Computed values

Crystal	Space group	System	Theory	Remark	Result
NiSn3Pb	C2221	-	DFT (PBEsol)	-	atomic volume 24.2 Å^3/atom
InZn₂YMg	#22	-	DFT (r2SCAN)	-	mean density of states in a window of roughly ±0.4 eV centred on EF 0.431 states/eV per atom; maximum zone-centre vibrational frequency of the computational cell 281.6 cm-1
InAuSr	#62	neutral Sr monovacancy	DFT (r2SCAN)	-	total magnetic moment difference (cell with one vacancy minus perfect cell) 0.00 Bohr magnetons
Cu₂AuPd₂	#12	-	DFT (r2SCAN)	-	ΔHf -0.12 eV atom⁻¹
(100)-oriented HgCdOSe surface	#29	6.7 Å thick film	DFT (PBEsol)	-	surface EA 4.83 eV
Ga₂GeTe	#122	-	r²SCAN+rVV10	-	volumetric mass density 5.39 g/cc; E_compound − E_competing phases -15 meV/atom; atomisation energy per atom 3.38 eV atom⁻¹
GaCu₂La₂	#65	-	DFT (r2SCAN)	-	Cu quadrupolar coupling constant CQ (absolute value) 35.1 MHz; highest nuclear quadrupole resonance frequency of copper 17.6 MHz; main component Vzz of the EFG tensor at Ga 6.49 ×10²¹ V/m²; (Vxx − Vyy)/Vzz at the Ga site 0.20; Ga quadrupolar coupling constant CQ (absolute value) 26.8 MHz; highest nuclear quadrupole resonance frequency of gallium 13.5 MHz
MoY₂O₅	#62	300 K	r²SCAN+U	-	lattice thermal conductivity along the a axis 7.2 W/m-K; lattice contribution to the b-axis thermal conductivity 10 W/m-K; lattice part of the thermal conductivity along c 7.5 W/m-K
Zr₂GaSbTe₂	#115	-	DFT (r2SCAN)	-	shear modulus of elasticity 59 GPa; modulus of elasticity 146 GPa
NaTl2YF6	C2/m	-	DFT (r2SCAN)	-	ΔHf -3.12 eV atom⁻¹
MgZnO2	P-4m2	-	r²SCAN-L	-	atomic volume 11.9 Å^3/atom
Mg₂AsN₃	#36	-	MS-B86bl	-	effective mass of electrons 0.27 m_e
V2O3F3	P1	-	r²SCAN+U	-	band-gap shift per unit pressure -11.8 meV/GPa; computed derivative of the band gap with respect to ln V 0.32 eV; computed derivative of the smallest direct gap with respect to ln V 0.16 eV; volume scaling exponent of the magnetic moment 0.16; bulk modulus B 26.9 GPa
Ni₇Pd	#166	Ni-site Cu (site 3 of 4), doped with 14.3% copper	DFT-LDA	-	mean density of states in a window of roughly ±0.4 eV centred on EF 1.499 states/eV per atom; spin polarization near EF -51.11 %; total spin magnetic moment of the cell 3.595 Bohr magnetons; maximum spin magnetic moment on a single atom 0.660 Bohr magnetons
crystalline Ir electrode on a-ZrO₂	-	-	r²SCAN with HSE06 band edges	a learned potential made the glass; doubtful	Schottky barrier Φp 3.021 eV
BiY₃Te₂	#71	-	r²SCAN+rVV10	-	ωp 4.67 eV; RMS Fermi velocity 7.24 ×10⁵ m/s; resistivity–mean free path product (ρλ) 17.0 ×10⁻¹⁶ Ω m²; lowest plasma frequency ωp 4.42 eV; maximum plasma energy ħω_p 4.92 eV; product of resistivity and electron mean free path along the most favourable axis 15.9 ×10⁻¹⁶ Ω m²
Hf₂GeS₄Se₂	#8	uniaxial strain ∥ [010]: -1.5%	rVV10	doubtful: the gap is so narrow that the bands may be crossed or inverted	computed lowest direct bandgap 0.314 eV
tri-α-PbO2-type zinc tantalate	-	-	r²SCANh, of the electrons alone, at long wavelengths	-	double refraction 0.058; refractive index n 2.181
Pd₇Ta	#139	-	DFT (r2SCAN)	metallic, and in good metals electrons carry most of the heat	ratio of bulk to shear moduli (K/G) 2.53; P-wave velocity VP 4.88 km/s; transverse sound velocity 2.48 km/s; average sound speed v_avg 2.78 km/s; Debye temperature θD 335 K; κL,min 0.90 W/m-K
ScTiV2P2	I4mm	on the lattice of ScZrV2P2	DFT (r2SCAN)	-	lowest zone-centre optic mode frequency (negative when imaginary) 177.5 cm-1
SnZn₅Si	#123	-	WC	-	mean density of states in a window of roughly ±0.2 eV centred on EF 0.309 states/eV per atom
ferroelectric orthorhombic hafnium(IV) oxide	-	Al-Mg pair (Al_Hf–Mg_Hf)	DFT (r2SCAN)	the host may rearrange around Al_Hf–Mg_Hf(-1)	(-1/-3) transition level above the valence band 0.92 eV
Ti₂NSb	#194	-	DFT (PBEsol)	-	atomic volume 14.2 Å^3/atom
Sn₃InPt₄Ca₂	#115	-	DFT (r2SCAN)	-	maximum ρλ over the transport axes 35.5 ×10⁻¹⁶ Ω m²